Simulation summary

| Formula | Space group | Case | Method | Result |
|---|---|---|---|---|
| hexagonal Sc-V-Fe compound Sc2VFe3 | No. 194 | double counting: fixed, bands: pbesol, kelvin: 600 | PBEsol+DMFT at 600 K with a fixed double counting | relative DMFT spectral weight of the magnetic ions at the poorer gap edge (taken as 0 for no gap or a gap set by a wide band) 0.00 % |
| monoclinic copper cadmium oxide Cu2Cd3O5 | No. 15 | double counting: following, kelvin: 600 | r2SCAN+DMFT at 600 K | relative DMFT spectral weight of the magnetic ions at the poorer gap edge (taken as 0 for no gap or a gap set by a wide band) 0.00 % |
| orthorhombic Cu1 O3 Si1 | No. 51 | - | PBEsol+DMFT at 600 K | relative DMFT spectral weight of the magnetic ions at the poorer gap edge (taken as 0 for no gap or a gap set by a wide band) 48 % |
| tetragonal Ni-Pd-Cu compound NiPd3Cu2 | No. 123 | j: 0.1, double counting: fixed, bands: pbesol, kelvin: 600 | PBEsol+DMFT at 600 K with J = 0.1 eV and a fixed double counting | relative DMFT spectral weight of the magnetic ions at the poorer gap edge (taken as 0 for no gap or a gap set by a wide band) 0.00 % |
| monoclinic rubidium chromium sulfide RbCr3S5 | No. 12 | - | r2SCAN+DMFT at 600 K with a fixed double counting | relative DMFT spectral weight of the magnetic ions at the poorer gap edge (taken as 0 for no gap or a gap set by a wide band) 49 %; site-averaged persistent magnetic moment μ_Cr in DMFT 3.01 Bohr magnetons |
| tetragonal lanthanum iron gallium germanide LaFeGa5Ge | No. 99 | double counting: fixed, bands: r2scan, kelvin: 600 | r2SCAN+DMFT at 600 K with a fixed double counting | relative DMFT spectral weight of the magnetic ions at the poorer gap edge (taken as 0 for no gap or a gap set by a wide band) 0.00 % |
| Ti6Ga2N | P-3m1 | double counting: fixed, bands: r2scan, kelvin: 600 | r2SCAN+DMFT at 600 K with a fixed double counting | relative DMFT spectral weight of the magnetic ions at the poorer gap edge (taken as 0 for no gap or a gap set by a wide band) 0.00 % |
| hexagonal zirconium rhodium germanide ZrRh3Ge2 | No. 194 | - | PBEsol+DMFT at 600 K with a fixed double counting | relative DMFT spectral weight of the magnetic ions at the poorer gap edge (taken as 0 for no gap or a gap set by a wide band) 0.00 % |
| rock-salt NbN | - | - | PBEsol+DMFT at 600 K with a fixed double counting | relative DMFT spectral weight of the magnetic ions at the poorer gap edge (taken as 0 for no gap or a gap set by a wide band) 0.00 % |
| Ca2CuNiN2 | P42/mnm | double counting: fixed, bands: r2scan, kelvin: 600 | r2SCAN+DMFT at 600 K with no U on the anions and a fixed double counting | relative DMFT spectral weight of the magnetic ions at the poorer gap edge (taken as 0 for no gap or a gap set by a wide band) 0.00 % |
| L12 Fe3Pd | - | - | PBEsol+DMFT at 600 K with a fixed double counting | relative DMFT spectral weight of the magnetic ions at the poorer gap edge (taken as 0 for no gap or a gap set by a wide band) 0.00 %; site-averaged persistent magnetic moment μ_Fe in DMFT 2.32 Bohr magnetons |
| monoclinic Cr1 Ge2 Ti1 V1 Zr1 | No. 11 | double counting: fixed, bands: pbesol, kelvin: 600 | PBEsol+DMFT at 600 K with a fixed double counting | relative DMFT spectral weight of the magnetic ions at the poorer gap edge (taken as 0 for no gap or a gap set by a wide band) 0.00 % |
| orthorhombic Y-Co-Al compound Y3Co13Al2 | No. 65 | double counting: fixed, bands: r2scan, kelvin: 600 | r2SCAN+DMFT at 600 K with a fixed double counting | relative DMFT spectral weight of the magnetic ions at the poorer gap edge (taken as 0 for no gap or a gap set by a wide band) 0.00 % |
| Co2Pd2Zn3 | I4/mmm | double counting: fixed, bands: r2scan, kelvin: 600 | r2SCAN+DMFT at 600 K with a fixed double counting | relative DMFT spectral weight of the magnetic ions at the poorer gap edge (taken as 0 for no gap or a gap set by a wide band) 0.00 % |
| hexagonal Zr-Mo-Mn compound Zr4Mo3Mn5 | No. 187 | double counting: fixed, kelvin: 600 | PBEsol+DMFT at 600 K with a fixed double counting | relative DMFT spectral weight of the magnetic ions at the poorer gap edge (taken as 0 for no gap or a gap set by a wide band) 0.00 % |
| tetragonal Sc-Co-In compound Sc2Co2In | No. 127 | double counting: fixed, bands: r2scan, kelvin: 600 | r2SCAN+DMFT at 600 K with a fixed double counting | relative DMFT spectral weight of the magnetic ions at the poorer gap edge (taken as 0 for no gap or a gap set by a wide band) 0.00 % |